First-principles data

| Compound | Symmetry | Functional | Remark | Result |
|---|---|---|---|---|
| SnSi2N4 | P21/m | GFN1-xTB (tight binding) | doubtful: this method may have relaxed the cell to another structure than the given one | unit cell volume (14 atoms) 171.1 Å³ |
| Si4GeSn3 | R3m | PET-MAD-S 1.6 (machine-learned potential) | - | unit cell volume (hexagonal axes) 614.1 Å³; number of formula units Z 3 |
| Mg$_{2}$Pt | Pnma | r2SCAN | - | cell volume V (Z = 4) 216.8 Å³ |
| CaLa3Cd4Si4 | C2/m | PBEsol | - | unit cell volume 570.2 Å³; number of atoms in the cell 24 |
| Y$_{3}$LuSi$_{6}$N$_{8}$O$_{6}$ | Cm | MACE-MPA-0 (machine-learned potential) | - | cell volume (Z = 2) 570.3 Å³; volume per atom 11.88 Å³ |
| Rb2TcNCl5 | I4/mmm | r²SCAN+rVV10 | - | unit-cell volume 964.4 Å³; number of formula units Z 4; volume per atom 26.79 Å³ |
| Mg$_{2}$Tl | Cmcm | r2SCAN | - | conventional cell volume (12 atoms) 274.2 Å³ |
| ScYAlN$_{3}$ | P3m1 | PBEsol | - | unit cell volume 67.48 Å³; number of atoms in the cell 6; volume per atom 11.25 Å³ |
| LuNi4Sn | F-43m | HSE12s | - | unit-cell volume 333.0 Å³; number of formula units Z 4 |
| Pb$_{2}$SnZnTe$_{4}$ | P4/mmm | r2SCAN | - | conventional cell volume (8 atoms) 254.8 Å³ |
| Al$_{3}$S$_{4}$ | C2/m | MS0 | - | unit cell volume (Z = 2) 246.3 Å³ |
| RbPbGaO$_{4}$ | I$\bar{4}$ | HSE06 | - | volume of the unit cell (Z = 2) 276.4 Å³; volume per atom 19.74 Å³ |